Calculated properties

Task: estimate the PET-OMAD-S+D3(BJ) (machine-learned potential) result for Mo4SSe5Te2 in Pm.
Answer: unit-cell volume 232.2 Å³ and number of formula units Z 1

Q: What does sX-LDA give for Bi3Tl3Se2STe3 in Cm?
A: The cell volume (Z = 2) is 737.1 Å³.

Q: What does r2SCANh give for TiWO2(PO4)2 in P2_1?
A: The unit-cell volume is 750.4 Å³, the number of formula units Z is 4 and the volume per atom is 13.40 Å³.

Task: estimate the rev-vdW-DF2 result for Mo2SSe3 in P3m1.
Answer: unit cell volume 118.8 Å³ and number of formula units Z 1

Task: estimate the r2SCAN+U+rVV10 result for Cu3PtO4 in Pmna.
Answer: unit-cell volume (Z = 2) 178.7 Å³

Task: estimate the HSE12+SOC result for Pt2Ge in P6_3/mmc.
Answer: volume of the conventional unit cell 92.27 Å³ and number of atoms in the cell 6

Q: What does DFT-PBEsol give for YSc2N3 in P-3m1?
A: The conventional cell volume (6 atoms) is 73.03 Å³ and the volume per atom is 12.17 Å³.

Q: What does PET-OMAD-S (machine-learned potential) give for GaAl3PAs3 in Cm?
A: The unit cell volume is 355.3 Å³, the number of formula units Z is 2 and the volume per atom is 22.20 Å³.

Q: What does DFT (r2SCAN) give for copper(I) selenocyanate (CuSeCN) in P6_3mc?
A: The conventional cell volume (8 atoms) is 156.3 Å³.

Q: What does SevenNet-0 (machine-learned potential) give for Ba3SnO4 in Amm2?
A: The unit cell volume is 337.6 Å³, the number of atoms in the cell is 16 and the volume per atom is 21.10 Å³.

Task: estimate the MACE-MPA-0 (machine-learned potential) result for Na4Mg2SeS3 in Fmm2.
Answer: unit-cell volume 1060 Å³ and number of atoms in the cell 40

Task: estimate the DFT (r2SCAN) result for YScAu4Al2 in R-3m.
Answer: unit-cell volume (hexagonal axes, Z = 3) 450.7 Å³

Task: estimate the LAK result for Mg3Sc2Os in P4/mmm.
Answer: unit cell volume (6 atoms) 127.3 Å³

Task: estimate the DFT (r2SCAN) result for V2Pd in P4/nmm.
Answer: cell volume (6 atoms) 82.83 Å³

Task: estimate the r2SCAN+rVV10 result for SnSe7 in C2.
Answer: unit cell volume (16 atoms) 490.6 Å³

Q: What does DFT-PBEsol give for cadmium telluride (CdTe) in P6_3/mmc?
A: The volume of the unit cell is 109.5 Å³ and the number of formula units Z is 2.

Q: What does DFT (r2SCAN) give for ScCoP in Pnma?
A: The volume of the unit cell is 164.2 Å³ and the number of formula units Z is 4.

Task: estimate the DFT (r2SCAN) result for ordered CdSe0.5S0.5 in I-42d.
Answer: cell volume V 432.8 Å³ and number of atoms in the cell 16

Task: estimate the DFT (r2SCAN) result for Co2Pt in Pnma.
Answer: unit cell volume (12 atoms) 150.2 Å³

Q: What does DFT (r2SCAN) give for Ba7Lu3Bi5O24 in P2_1/m?
A: The cell volume V is 1224 Å³, the number of atoms in the cell is 78 and the volume per atom is 15.69 Å³.

Q: What does DFT-PBEsol give for Pd2Al in Pnma?
A: The unit cell volume is 169.6 Å³, the number of formula units Z is 4 and the volume per atom is 14.13 Å³.

Task: estimate the DFT (r2SCAN) result for YNi4In in Cmmm.
Answer: volume of the unit cell (12 atoms) 180.0 Å³ and volume per atom 15.00 Å³

Q: What does DFT (r2SCAN) give for SrCa3Pt in Cmmm?
A: The unit cell volume is 706.6 Å³ and the number of formula units Z is 4.

Q: What does DFT-PBE give for Lu2Fe12P7 in P-6?
A: The conventional cell volume is 248.4 Å³ and the number of atoms in the cell is 21.